Computed values

| formula | space group | method | result |
|---|---|---|---|
| Mo3 Nb2 Ti1 | P4/mmm, no. 123 | PET-OMAD-S (machine-learned potential) | unit cell volume 95.87 Å³; number of formula units Z 1 |
| Mg1 Pb2 S5 Sn2 | R-3m, no. 166 | GGA-PBEsol | volume of the conventional unit cell (hexagonal axes) 699.3 Å³; number of formula units Z 3 |
| Al1 H3 | Fd-3m, no. 227 | PET-OMat-S (machine-learned potential) | volume of the conventional unit cell 748.4 Å³; number of atoms in the cell 64 |
| C1 O1 Ti2 | R-3m, no. 166 | GGA-PBEsol | volume of the conventional unit cell (hexagonal axes) 117.5 Å³; number of formula units Z 3; volume per atom 9.791 Å³ |
| calcium ferrite-type CaAl2O4 | - | r2SCAN meta-GGA | volume of the unit cell (28 atoms) 263.5 Å³ |
| As2 La1 Pd2 Sr1 | C2/m, no. 12 | HSE06 hybrid DFT | volume of the unit cell (Z = 2) 276.1 Å³ |
| Ge2 S1 Se1 | R3m, no. 160 | rev-vdW-DF2 | unit cell volume (hexagonal axes) 261.8 Å³; number of formula units Z 3; volume per atom 21.82 Å³ |
| I6 Li3 Lu1 | C2/m, no. 12 | r²SCAN+rVV10 | cell volume V (Z = 2) 644.6 Å³ |